First-principles data

compound & symmetry & theory & result \\
\hline
Zr8C4O & P-4m2 & DFT (r2SCAN) & sum of the 0 K compliance matrix elements S$_{11}$ and S$_{12}$ 2.63 1/TPa; compliance coefficient S13 (0 K) -0.88 1/TPa; compliance coefficient S33 (0 K) 4.39 1/TPa \\
SrHfO3 & Pnma & DFT (r2SCAN) & compliance coefficient S11 (0 K) 4.34 1/TPa; compliance coefficient S22 (0 K) 3.91 1/TPa; compliance coefficient S33 (0 K) 4.53 1/TPa; compliance coefficient S12 (0 K) -0.78 1/TPa; compliance coefficient S13 (0 K) -1.46 1/TPa; compliance coefficient S23 (0 K) -1.08 1/TPa \\
Cu$_2$MgS$_4$Si & Pmn2$_1$ & DFT (r2SCAN) & compliance coefficient S11 (0 K) 11.8 1/TPa; compliance coefficient S22 (0 K) 12.3 1/TPa; compliance coefficient S33 (0 K) 8.54 1/TPa; compliance coefficient S12 (0 K) -5.14 1/TPa; compliance coefficient S13 (0 K) -2.55 1/TPa; compliance coefficient S23 (0 K) -2.15 1/TPa \\
WC-type molybdenum phosphide & - & DFT (r2SCAN) & sum of the 0 K compliance matrix elements S$_{11}$ and S$_{12}$ 2.57 1/TPa; compliance coefficient S13 (0 K) -0.76 1/TPa; compliance coefficient S33 (0 K) 2.43 1/TPa \\
CaV2O5 & Pmmn & r²SCAN+U & compliance coefficient S11 (0 K) 8.76 1/TPa; compliance coefficient S22 (0 K) 7.86 1/TPa; compliance coefficient S33 (0 K) 15.3 1/TPa; compliance coefficient S12 (0 K) -3.85 1/TPa; compliance coefficient S13 (0 K) -3.89 1/TPa; compliance coefficient S23 (0 K) -0.93 1/TPa \\